Simulation summary

crystal	symmetry	case	method	result
HfAgZn11	C2/m	-	DFT-r2SCAN	heat of formation -0.09 eV atom⁻¹
Na2HgSn	Cmcm	(100) surface	r2SCAN+rVV10	work function φ 2.71 eV
I4/mmm SrGa4(101) on P63/mmc Ta4AlC3(0001)	-	-	r2SCAN+rVV10	work of separation 3.28 J m-2; smallest cross-interface atomic separation 2.58 angstrom; ΔΦ (film relative to the substrate) -0.712 eV
hexagonal InGaSe3 (indium gallium selenide)	#169	-	r2SCANh, of the electrons alone, at long wavelengths	linear birefringence 0.020; refractive index (RI) 2.517
Y3Si5	P21/c	no spin	DFT-r2SCAN	ρ 4.18 g/cc; energy of cohesion 5.17 eV atom⁻¹; density of states at the Fermi level 0.302 per eV per atom
triclinic MnTa2F12 (manganese tantalum fluoride)	#2	-	r2SCAN+U+rVV10	bulk-to-shear modulus ratio 1.53; longitudinal acoustic velocity 2.80 km s⁻¹; S-wave velocity VS 1.66 km s⁻¹; mean acoustic wave velocity 1.83 km s⁻¹; Debye characteristic temperature 229 K; minimum lattice thermal conductivity 0.60 W/m-K
monoclinic O9Ta2Te2	#14	-	DFT-HSE06	computed Eg 4.70 eV
Sr6Te3Se2S	C2/m	-	r2SCAN+rVV10 and r2SCAN	dominant Raman mode frequency 163 1/cm; area percentage of the strongest Raman peak 56; Raman efficiency of the strongest peak 58 ×10⁻⁹ per cm per sr; differential Raman cross section per unit volume summed over all lines 100 ×10⁻⁹ per cm per sr; isotropic average of the electronic dielectric tensor 5.05